| Crystal | Symmetry | System | Method | Remark | Result |
|---|---|---|---|---|---|
| monoclinic SbTeSe | C2/m | - | r2SCAN+SOC | The undoped crystal's own electrons and holes change the coefficient by 10 μV/K or more up to 10¹⁹ per cm³ at 300 K, up to 10²⁰ at 600 K and up to 10²⁰ at 900 K, and the second set's often at heavier doping and lower temperature too. Those values, of which some even have their sign reversed, hang on the overlap, and on giving electrons and holes the same relaxation time. r2SCAN can close a real gap. HSE06 gives these bands a gap of 0.21 eV | intrinsic conductivity normalised by the relaxation time τ at 300 K 2.0 ×10¹⁸ per Ω m s; intrinsic conductivity normalised by the relaxation time τ at 600 K 5.7 ×10¹⁸ per Ω m s; intrinsic conductivity normalised by the relaxation time τ at 900 K 12 ×10¹⁸ per Ω m s |
| monoclinic GaTl$_{2}$F$_{8}$ | C2/m | - | DFT-r2SCAN | - | density of states at the Fermi energy including spin-orbit interaction 0.11 per eV per atom |
| junction between Ge and Hg$_{0.3125}$Zn$_{0.6875}$S$_{0.75}$Te$_{0.25}$ grown on Ge(110) | - | - | HSE06+SOC | - | ΔE$_{v}$ (Ge relative to Hg$_{0.3125}$Zn$_{0.6875}$S$_{0.75}$Te$_{0.25}$) 0.965 eV; calculated band gap of Ge 0.716 eV; calculated band gap of Hg$_{0.3125}$Zn$_{0.6875}$S$_{0.75}$Te$_{0.25}$ 1.315 eV |
| monoclinic BiSc$_{6}$Sb$_{2}$Te$_{3}$ | C2/m | - | r2SCAN+rVV10 | - | 3d-projected local density of states at the Fermi level per eV per scandium atom 0.90; 6s-projected local density of states at the Fermi level per eV per bismuth atom 0.005; 6p-projected local density of states at the Fermi level per eV per bismuth atom 0.086; 5s-projected local density of states at the Fermi level per eV per antimony atom 0.004; 5p-projected local density of states at the Fermi level per eV per antimony atom 0.056; 5s-projected local density of states at the Fermi level per eV per tellurium atom 0.004 |
| tetragonal Fe$_{2}$TaTi | P4/mmm | - | DFT-r2SCAN | - | EFG V$_{zz}$ (Ti) 0.62 ×10²¹ V/m²; EFG asymmetry (Ti) 0.00; modulus of the titanium nuclear quadrupole coupling e²Qq/h 3.73 MHz; highest Ti NQR frequency 0.800 MHz; EFG V$_{zz}$ (Ta) -3.60 ×10²¹ V/m²; EFG asymmetry (Ta) 0.00 |
| orthorhombic ZnIrMg | Amm2 | - | PET-OMat-S (machine-learned potential) | - | cell volume per atom 15 A^3/atom |
| hexagonal GaCdHf$_{4}$N$_{2}$ | P-6m2 | - | DFT-PBEsol | - | formation energy -1.2 eV/atom |
| SrYGa4 | I-4m2 | - | DFT-r2SCAN | - | reflectivity (450 nm) 43 %; reflectivity (550 nm) 42 %; reflectivity (633 nm) 45 %; reflectivity (650 nm) 46 % |
| MnNi2Rh | P4/mmm | - | DFT-r2SCAN | - | ⟨q$_{Bader}$⟩(Mn) 0.78 e; ⟨q$_{Bader}$⟩(Ni) -0.09 e; ⟨q$_{Bader}$⟩(Rh) -0.60 e |
| (1 0 0)-oriented monoclinic Mo$_{4}$W$_{2}$Ta$_{2}$Ti surface | C2/m | 12.8 Å film | r2SCAN+SOC | - | electron work function 4.3 eV |
| tetragonal AgRuTiY | P4mm | - | PET-MAD-S 1.6 (machine-learned potential) | - | elastic constant C$_{44}$ 37.91 GPa; isotropic Poisson ratio (VRH) 0.299; aggregate compressional wave velocity V$_{P}$ 4.566 km/s; transverse acoustic velocity v$_{T}$ in polycrystalline form 2.446 km/s; Debye temperature (elastic) 306.1 K |
| tetragonal MgBaAsF | P4/nmm | La dopant on a Ba site | r2SCAN with HSE06 band edges | further charges may be stable | unpaired electron count at charge +1 0.00; unpaired electron count at charge 0 1 |
| tetragonal Ga$_{3}$InRh$_{4}$Ca$_{2}$ | P-4m2 | - | DFT-r2SCAN | - | L* (CIELAB colour) 82; a* (CIELAB colour) 0.00; CIE 1976 b* coordinate 5; C* value in CIELAB color space 5 |
| (0 1 1)-oriented orthorhombic CoFe$_{3}$ surface | Immm | outermost layer a half-occupied layer of Fe, subsurface Fe and Co | DFT-r2SCAN | - | electron work function 4.0 eV |
| monoclinic Al$_{3}$ZnSr$_{3}$ | C2/m | - | DFT-r2SCAN | metallic, and in good metals electrons carry most of the heat | bulk modulus divided by modulus of rigidity 1.52; v$_{l}$ 4.40 km/s; transverse sound velocity 2.61 km/s; average acoustic velocity 2.89 km/s; Debye characteristic temperature 279 K; κ$_{L}$,min 0.56 W/m-K |
| hexagonal Al$_{3}$CoSc$_{2}$ | P6$_{3}$/mmc | - | DFT-r2SCAN | - | plasma frequency ω$_{p}$ 1.85 eV; square root of the mean-square Fermi velocity 3.34 ×10⁵ m/s; ρ$_{0}$ × λ 51.9 ×10⁻¹⁶ Ω m²; minimum plasma energy ħω_p 1.62 eV; max. plasma freq. 2.24 eV; ρλ along the most favorable axis 36.2 ×10⁻¹⁶ Ω m² |